At the r2SCAN+U level, RbKMnCl5 (P4/nmm) shows a cell volume V of 466.2 Å³ and a number of formula units Z of 2. At the AM05 level, AgF4Pd (C2/m) shows a volume of the conventional unit cell (Z = 2) of 175.4 Å³. At the MS2 level, WGe2 (tungsten digermanide) (I4/mmm) shows a volume of the unit cell (6 atoms) of 89.09 Å³. At the DFT (r2SCAN) level, NiFe (Pm-3m) shows a cell volume V (Z = 1) of 22.97 Å³. At the r2SCAN+rVV10 level, BaGaAs (C2/m) shows a conventional cell volume of 339.4 Å³ and a number of formula units Z of 4. At the rev-vdW-DF2 level, TlI-type silver chloride shows a volume of the conventional unit cell of 161.4 Å³ and a number of formula units Z of 4. At the vdW-DF3-opt2 level, YHfGe (P4/nmm) shows a cell volume V of 134.0 Å³, a number of formula units Z of 2 and a volume per atom of 22.33 Å³. According to DFT (PBEsol), Zr4CoNi3Si4 (Pm) has a unit cell volume of 174.7 Å³ and a number of formula units Z of 1. According to SevenNet-0 (machine-learned potential), Si2TiZr (Pmc21) has a conventional cell volume of 131.8 Å³ and a number of formula units Z of 2. At the HSEsol level, GeO12Sr4Ti3 (P4/m) shows a unit cell volume (20 atoms) of 226.2 Å³. According to r2SCANh, Cu11EuO16P3Si (Cm) has a unit cell volume of 793.6 Å³ and a number of formula units Z of 2. At the DFT (r2SCAN) level, MgHf2TiN4 (P-3m1) shows a cell volume (24 atoms) of 257.3 Å³. At the PET-OMat-S (machine-learned potential) level, Au3Be3HgMn (R3) shows a conventional cell volume (hexagonal axes) of 351.4 Å³, a number of atoms in the cell of 24 and a volume per atom of 14.64 Å³. According to DFT (r2SCAN), Al2CoIrO8 (Immm) has a cell volume V (Z = 2) of 223.0 Å³ and a volume per atom of 9.292 Å³. At the PET-MAD-S 1.6 (machine-learned potential) level, MoN3W2 (P-6m2) shows a unit cell volume of 60.69 Å³ and a number of atoms in the cell of 6. At the DFT (r2SCAN) level, HgO2Y2 (I4/mmm) shows a unit cell volume of 185.0 Å³ and a number of atoms in the cell of 10. According to MACE-MPA-0 (machine-learned potential), Ge2ZrTiO6 (P4mm) has a volume of the conventional unit cell of 138.2 Å³ and a number of formula units Z of 1. According to vdW-DF3-opt2, HfTe5 (hafnium pentatelluride) (Cmcm) has a unit cell volume of 792.2 Å³ and a number of formula units Z of 4. According to hybrid DFT (HSE06), As2HfNiSr (I-4m2) has a volume of the unit cell (Z = 2) of 217.3 Å³. According to PET-OMat-S (machine-learned potential), LiTcO4 (lithium pertechnetate) (Cmcm) has a volume of the conventional unit cell of 337.4 Å³ and a number of atoms in the cell of 24. At the hybrid DFT (HSE06) level, As2Cs2Ga2O (C2/m) shows a unit cell volume (Z = 2) of 377.5 Å³. At the SevenNet-l3i5 (machine-learned potential) level, HfTiO4 (hafnium titanate) (Cmmm) shows a unit cell volume of 140.5 Å³ and a number of atoms in the cell of 12. At the MACE-MPA-0 (machine-learned potential) level, magnesite (magnesium carbonate) shows a volume of the conventional unit cell (hexagonal axes) of 289.9 Å³ and a number of formula units Z of 6. According to PBEsol+D3, AlAsGaSb (Pmm2) has a cell volume of 103.1 Å³, a number of formula units Z of 1 and a volume per atom of 25.79 Å³.